Task: estimate the r2SCAN with HSE06 band edges result for Ni on Cd's site in Ag2CdSiSe2S2 in C2.
Answer: zero phonon line (hole capture at charge -1) 1.23 eV, relaxation energy (hole capture at charge -1) 0.33 eV, mean phonon energy (hole capture at charge -1) 20 meV, lower bound on the Huang Rhys factor (hole capture at charge -1) 16.4, classical barrier to nonradiative capture (hole capture at charge -1) 0.61 eV and emission peak if radiative (hole capture at charge -1) 0.90 eV